| Crystal | Symmetry | Method | Remark | Result |
|---|---|---|---|---|
| LiNa2SbI6 | P4/m, tetragonal | PBE+D3(BJ) | - | volume of the conventional unit cell 376.3 Å³; number of atoms in the cell 10; volume per atom 37.63 Å³ |
| BiSc2Se5 | C2/m, monoclinic | r2SCAN+rVV10 | - | cell volume V (Z = 4) 840.0 Å³ |
| V7CrGa4N4 | P-3m1 | DFT (r2SCAN) | - | volume of the conventional unit cell 371.2 Å³; number of formula units Z 2 |
| pyrochlore Sn2Ta2O7 | - | DFT (PBEsol) | - | cell volume (88 atoms) 1192 Å³; volume per atom 13.54 Å³ |
| Sr5Ga2Bi | I4/mcm, tetragonal | DFT (r2SCAN) | - | conventional cell volume (32 atoms) 1148 Å³ |
| Cr3MnSn2 | P4mm, tetragonal | hybrid DFT (HSE06) | - | unit cell volume 82.86 Å³; number of formula units Z 1 |
| LaGaSe2 | Pmn2_1, orthorhombic | PET-OMat-S (machine-learned potential) | - | volume of the unit cell 202.2 Å³; number of formula units Z 2 |
| silver iodate | Pca2_1, orthorhombic | DFT (r2SCAN) | - | unit cell volume 625.2 Å³; number of formula units Z 8 |
| PtMgO2 | R-3m | PW91 | - | unit cell volume (hexagonal axes, 12 atoms) 139.8 Å³ |
| gallium | Pa-3, cubic | PET-OMAD-S (machine-learned potential) | - | cell volume V (8 atoms) 144.4 Å³ |
| CdHgSn2S4 | P3m1, trigonal | PET-OMat-S (machine-learned potential) | doubtful: it relaxed to a cell whose proportions differ from the given one's by over 8% | cell volume V 228.4 Å³; number of formula units Z 1 |
| NaPt3Ga2 | P6/mmm, hexagonal | DFT (r2SCAN) | - | unit cell volume (Z = 1) 105.9 Å³; volume per atom 17.65 Å³ |
| Pt | Fm-3m | DFT (PBEsol) | - | volume of the unit cell (4 atoms) 60.08 Å³ |
| CSi3 | P3m1, trigonal | DFT (r2SCAN) | - | cell volume V (Z = 1) 58.84 Å³; volume per atom 14.71 Å³ |
| NbNiSn | P6_3/mmc, hexagonal | DFT (PBEsol) | - | cell volume 96.01 Å³; number of formula units Z 2; volume per atom 16.00 Å³ |
| Zr7Rh2Pt2 | Imm2, orthorhombic | DFT (r2SCAN) | - | volume of the unit cell 453.6 Å³; number of atoms in the cell 22 |
| Al(NO3)2F | Pmn2_1, orthorhombic | r2SCAN+rVV10 | - | cell volume 488.0 Å³; number of formula units Z 4 |
| Ra2HgF6 | Immm, orthorhombic | DFT (r2SCAN) | - | unit cell volume (18 atoms) 342.2 Å³ |
| NiAg3 | Pmmm, orthorhombic | EAM (force field) | doubtful: it relaxed to a cell whose proportions differ from the given one's by over 8% | unit-cell volume (Z = 1) 63.49 Å³ |
| Pb2SnHgTe4 | P4/mmm, tetragonal | PET-MAD-S 1.6 (machine-learned potential) | - | unit cell volume (Z = 1) 264.1 Å³ |
| TaS2 | P42/mnm | DFT (r2SCAN) | - | conventional cell volume 120.9 Å³; number of atoms in the cell 6; volume per atom 20.15 Å³ |
| RuAu3P3 | P1 | r2SCAN+rVV10 | - | unit cell volume (Z = 8) 916.7 Å³ |
| TlHgTaF6 | F-43m, cubic | DFT (r2SCAN) | - | volume of the conventional unit cell (Z = 4) 867.2 Å³; volume per atom 24.09 Å³ |
| Ba2MgV2O8 | R-3m, rhombohedral | DFT (PBEsol) | - | unit cell volume (hexagonal axes) 557.8 Å³; number of atoms in the cell 39 |
| α-copper indium diselenide | - | DFT (r2SCAN) | - | unit cell volume 393.3 Å³; number of atoms in the cell 16 |
| Al3In | Pm-3m, cubic | MACE-MPA-0 (machine-learned potential) | - | unit cell volume 75.36 Å³; number of formula units Z 1 |
| CaLa2Bi2 | I4/mmm, tetragonal | DFT (r2SCAN) | - | unit cell volume 704.0 Å³; number of atoms in the cell 20 |
| Cu2ZnO4 | Fd-3m, cubic | DFT (r2SCAN) | - | unit cell volume (56 atoms) 565.0 Å³ |
| La3SmFe4O12 | Pm, monoclinic | PBE+U | - | unit-cell volume (Z = 1) 247.2 Å³ |
| BaSrCu4O4 | I-4m2, tetragonal | DFT (PBE) | - | unit cell volume 322.8 Å³; number of formula units Z 2 |
| Tl3In3Al2S8 | Cc, monoclinic | r2SCAN+rVV10 | - | unit-cell volume (Z = 4) 1658 Å³; volume per atom 25.91 Å³ |
| Lu2Pd2Si | P4/mbm, tetragonal | DFT (r2SCAN) | - | cell volume 194.3 Å³; number of atoms in the cell 10 |